Calculated properties

* monoclinic Na<sub>3</sub>Cr<sub>5</sub>O<sub>8</sub> (#10): r²SCAN+U volume 10 Å³/atom
* Rh5Sn3 (P63/mcm): GGA-PBE density 10.04 g/cm³, energy above competing phases 110 meV/atom, cohesive energy 5.03 eV/atom, states at Fermi level 0.80 per eV per atom
* B1 titanium carbide, +1.6% equibiaxial strain in (110), other strain components zero: GGA-PBEsol lowest optical phonon at the zone centre (negative if imaginary) 497.1 cm⁻¹, electron-phonon coupling constant λ 0.208, electrons' mean free path at 300 K 19.39 nm
* tetragonal Ru<sub>3</sub>ZnSi<sub>2</sub> (#123): r²SCAN net moment 0.0 μB/atom
* monoclinic Rb<sub>2</sub>AuInI<sub>6</sub> (#8): HSE calculated band gap 2.1 eV
* PdReCl6 (R-3): r²SCAN+rVV10 energy of formation -0.7 eV/atom
* trigonal NeTl<sub>2</sub>Ca<sub>3</sub>O<sub>4</sub> (#164): r²SCAN+rVV10 energy of formation -2.2 eV/atom
* orthorhombic Ba<sub>3</sub>Al<sub>2</sub>Sn<sub>2</sub> (#71): r²SCAN density 4.62 g/cm³, energy above competing phases -12 meV/atom, cohesive energy 3.47 eV/atom, states at Fermi level 0.35 per eV per atom
* monoclinic sodium lutetium tungstate (#15): GGA-PBEsol volume 13 Å³/atom
* tetragonal Na<sub>2</sub>Pd<sub>3</sub>AgIn<sub>2</sub> (#115): r²SCAN shear modulus 16.8 GPa, Young's modulus 47.3 GPa
* rhombohedral GeSb<sub>2</sub>Se<sub>4</sub> (#160), two-dimensional (2D) nanosheet, 1L: HSE calculated smallest direct gap 0.622 eV
* orthorhombic LuAu<sub>3</sub> (#59): r²SCAN+rVV10 energy of formation -0.7 eV/atom